Formula, Space group, Method, Result
K2Mo3O10, C2/c, r2SCAN+D4, unit cell volume (Z = 4) 956.4 Å³
URuSb, P-62m, PBE, unit cell volume 187.9 Å³; number of atoms in the cell 9
Mg₃O₄Zn, Pm3̄m, r2SCAN, unit cell volume 75.04 Å³; number of formula units Z 1
Cu₅InP, P4/mmm, PBEsol, unit cell volume (7 atoms) 94.00 Å³
MoN₂Ta, Pmm2, r2SCAN, unit cell volume 41.74 Å³; number of formula units Z 1
Br₂CsLi, P4/nmm, r2SCAN+rVV10, unit cell volume 258.3 Å³; number of formula units Z 2; volume per atom 32.29 Å³
GeNiSb, P2₁/c, r2SCAN+rVV10, unit cell volume (Z = 4) 213.7 Å³
anatase-type SnO2, I41/amd, PBEsol, unit cell volume (12 atoms) 165.4 Å³; volume per atom 13.79 Å³